With GGA-PBE, we obtain for CoVC2 (Pnma) a magnetic moment per formula unit of 0.00 μB. Calculations on LiAu3Bi3 (P6_3/m) with r²SCAN yield a magnetic moment per formula unit of 0.00 μB. With r²SCAN, we obtain for MnFeCo3PtNi2 (P2/m) (remark: another spin order may be lower) a magnetic moment per formula unit of 13.82 μB. With r²SCAN, we obtain for Os3IrB4 (Pmm2) a magnetic moment per formula unit of 0.00 μB. With r²SCAN, we obtain for Na2GeTeO6 (Fm-3m) a magnetic moment per formula unit of 0.00 μB. Calculations on LaSn2 (Cmmm) with r²SCAN yield a magnetic moment per formula unit of 0.00 μB. With r²SCAN, we obtain for ZnCoS2 (I-42d) a magnetic moment per formula unit of 0.00 μB. Calculations on SO2F2 (P41212) with r²SCAN+rVV10 yield a magnetic moment per formula unit of 0.00 μB.